Calculated properties

Formula; Symmetry; System; Method; Remark; Result
Zr3TiPd2; Cmmm; -; DFT-r2SCAN; -; "Zr 4d PDOS per atom integrated over occupied states 3.0; zirconium 4d band centre (filled states only, Fermi level at zero) -1.92 eV; Ti 3d PDOS per atom integrated over occupied states 2.9; titanium 3d band centre (filled states only, Fermi level at zero) -1.09 eV; Pd 4d PDOS per atom integrated over occupied states 9.2; palladium 4d band centre (filled states only, Fermi level at zero) -3.80 eV"
orthorhombic Ba3 S4 Sn1 Te1; Cmcm; Sn-on-Ba antisite defect, 4c position, (x, y, z) = (0, 0.05, 0.25); r²SCAN+rVV10 with HSE06 band edges; "further charges may be stable; From another starting structure this defect rearranged the whole cell, so a lower form exists, its energies are upper limits, and its levels may be wrong"; "zero-phonon line energy E_ZPL for capture of an electron by the defect with charge +1 2.37 eV; reorganization energy for electron capture by the q = +1 defect 0.59 eV; mean phonon energy ħω for electron capture at q = +1 14 meV; lower bound to the Huang-Rhys S factor for electron capture at a centre in charge state +1 41.4; classical barrier for electron capture by multiphonon emission at a center of charge +1 1.35 eV; emission peak energy for radiative electron capture in charge state +1 1.78 eV"
orthorhombic Hf2 N2 Se1 (100) surface; Immm; 12.4 Å thick; HISS; -; theoretical band gap 1.56 eV
Ba2Sr2Pt; P4/mmm; -; DFT-r2SCAN; -; "unscreened Drude plasma energy 2.67 eV; lowest volume plasmon energy E_p 6.64 eV; plasmonic quality factor −ε_1/ε_2 at 633 nm 1.0; percentage of solar radiation absorbed by an opaque slab 45 %; T_lum (film thickness 10 nm) 60 %; width of the photon-energy range with hyperbolic dispersion 0.00 eV"
Y2NiIr3Ga4; P-4m2; -; DFT-r2SCAN; -; bulk modulus B 148 GPa
Ag2HgGeSe2Te2; Fmm2; (110) surface, 15.3 Å film; DFT-HSE06; -; theoretical band gap 1.39 eV
Tl4HgBr6; P4/mnc; -; r²SCAN+rVV10; -; "energy above the convex hull 0.0 meV atom⁻¹; E_coh 2.60 eV/atom; calculated density 7.29 g/cm^3; heat of formation with spin-orbit effects included -0.800 eV/atom"
Fm-3m HoAs(100) on top of R-3c CaCO3(10-14); -; -; r²SCAN+rVV10 with HSE06 band edges; "this method failed a lab check: a barrier's change between two metals on one substrate; 4f levels left out"; "n-type Schottky barrier 2.80 eV; p-type Schottky barrier 4.33 eV"
monoclinic Hg2 Pb1 S3; Cc; -; SOGGA; doubtful: the cell's symmetry or starting geometry may have kept it from a lower structure; theoretical smallest direct gap 1.300 eV
tetragonal Ag1 Rh2 Zn9; P4/mmm; -; DFT-r2SCAN; -; "Im ε_inter at ħω = 0.5 eV 68; Im ε_inter at ħω = 0.75 eV 58; Im ε_inter at ħω = 1 eV 49; Im ε_inter at ħω = 1.25 eV 36; Im ε_inter at ħω = 1.5 eV 20; Im ε_inter at ħω = 2 eV 13"
Bi5Os2O12; C2/m; -; DFT-r2SCAN; -; "effective mass m_n* for electrons 3° away from the a axis 7.1 mₑ; electron effective mass along b 15 mₑ; electron effective mass at 3° from the normal to the ab plane 32 mₑ"
triclinic Cu2 S1 Se3 Sn1 Zn1; P1; -; r²SCAN+SOC; The undoped crystal's own electrons and holes change the coefficient by 10 μV/K or more up to 10¹⁸ per cm³ at 300 K, up to 10¹⁹ at 600 K and up to 10²⁰ at 900 K, and the second set's often at heavier doping and lower temperature too. Those values, of which some even have their sign reversed, hang on the gap, and on giving electrons and holes the same relaxation time. r2SCAN usually makes a gap too narrow. HSE06 gives these bands a gap of 0.86 eV; "intrinsic S at T = 300 K along the principal axis with the smallest σ -259 μV/K; intrinsic S at T = 600 K along the principal axis with the smallest σ -124 μV/K; intrinsic S at T = 900 K along the principal axis with the smallest σ -73 μV/K"